Calculated properties

Q: What does the study of a defect in DD-RSH-CAM (with r2SCAN's lattice and size correction) give for Na on Cd's site in CdGaON [Pca21]?
A: The depth of the deepest CTL from the closest band edge (DD-RSH-CAM functional) is 0.66 eV.